Simulation summary

| Crystal | Symmetry | Functional | Result |
|---|---|---|---|
| tetragonal BaSrSbF | P4/nmm | PET-MAD-S 1.6 (machine-learned potential) | shear modulus (Hill average) 12.53 GPa; Young's modulus (Hill average) 33.33 GPa; elastic constant C11 51.70 GPa; elastic constant C12 20.08 GPa; elastic constant C13 23.84 GPa; elastic constant C33 55.81 GPa |
| tetragonal SrRhAl6 | P4/mmm | r²SCAN | interband ε2 (0.5 eV) 67; interband ε2 (0.75 eV) 43; interband ε2 (1 eV) 34; interband ε2 (1.25 eV) 19; interband ε2 (1.5 eV) 16; interband ε2 (2 eV) 14 |